At the r2SCAN+D4 level, C$_3$H$_7$O$_3$Br (#1) shows a magnetic moment of 0.00 μB/atom. At the r2SCAN+D4 level, (C2H3N3)2(I2) (P-1) shows a magnetic moment of 0.00 μB/atom. At the r2SCAN+U level, AgFeOF$_2$ (#46) shows a magnetic moment of 0.00 μB/atom. At the r2SCAN+rVV10 level, Sr$_4$H$_4$I$_3$Cl (#25) shows a magnetic moment of 0.00 μB/atom. At the rev-vdW-DF2 level, Hg$_3$O$_2$ (#2) shows a magnetic moment of 0.00 μB/atom. At the r2SCAN+rVV10 level, CsAg$_2$PS$_4$ (#40) shows a magnetic moment of 0.00 μB/atom. According to DFT (r2SCAN), ThCo$_2$Sn (#225) has a magnetic moment of 0.53 μB/atom. According to DFT (r2SCAN), Sr$_2$La$_3$N$_3$H$_4$ (#139) has a magnetic moment of 0.00 μB/atom. At the DFT (PBE) level, LiSr$_2$Mg$_3$ (#194) shows a magnetic moment of 0.00 μB/atom. According to r2SCAN+rVV10, RbAuSe (#63) has a magnetic moment of 0.00 μB/atom. According to r2SCAN+rVV10, Cs$_2$RbCdI$_4$Cl (#140) has a magnetic moment of 0.00 μB/atom. At the DFT (r2SCAN) level, TaHS (#166) shows a magnetic moment of 0.00 μB/atom. At the DFT (r2SCAN) level, La2SnO2S3 (Cmc21) shows a magnetic moment of 0.00 μB/atom. According to rev-vdW-DF2, rhombohedral Sb$_2$Te$_3$ (#166) has a magnetic moment of 0.00 μB/atom. According to DFT (r2SCAN), ScPd$_2$Zn (#225) has a magnetic moment of 0.00 μB/atom. At the hybrid DFT (HSE06) level, Ba$_2$NH (#166) shows a magnetic moment of 0.00 μB/atom. According to hybrid DFT (HSE06), ScP (F-43m) has a magnetic moment of 0.00 μB/atom. According to DFT (r2SCAN), AgCd$_2$GaS$_4$ (#31) has a magnetic moment of 0.00 μB/atom. According to r2SCAN+rVV10, FrCuNpTe$_3$ (#65) has a magnetic moment of 0.00 μB/atom. According to DFT (PBE), AlAsO$_4$ (#13) has a magnetic moment of 0.00 μB/atom. According to DFT (r2SCAN), Sm$_4$Mn$_2$Sb$_3$O$_4$ (#139) (remark: 4f moments left out) has a magnetic moment of 0.00 μB/atom. At the hybrid DFT (HSE06) level, Li$_2$Be(CN$_2$)$_2$ (#134) shows a magnetic moment of 0.00 μB/atom. At the r2SCAN+rVV10 level, NaSr$_4$N$_2$I$_3$ (#166) shows a magnetic moment of 0.00 μB/atom. According to r2SCAN+U, MoF$_3$ (#148) has a magnetic moment of 0.00 μB/atom. According to r2SCAN+rVV10, CaBeSi (P63/mmc) has a magnetic moment of 0.00 μB/atom. According to hybrid DFT (HSE06), Nb$_2$O$_5$ (#5) has a magnetic moment of 0.00 μB/atom. At the r2SCAN+rVV10 level, Y2SbAs (R-3m) shows a magnetic moment of 0.00 μB/atom. At the rSCAN level, La$_2$RuAlO$_6$ (#123) (remark: doubtful) shows a magnetic moment of 0.10 μB/atom. At the r2SCAN+rVV10 level, ThI₂F₂ (R3̄m) shows a magnetic moment of 0.00 μB/atom. At the r2SCAN+U+rVV10 level, RbTiCl$_3$ (#221) (remark: the magnetic order is undecided) shows a magnetic moment of 0.00 μB/atom. According to DFT (PBE), CaZr2TaP4 (R-3m) has a magnetic moment of 0.00 μB/atom. At the DFT (r2SCAN) level, SrHgPb (#156) shows a magnetic moment of 0.00 μB/atom.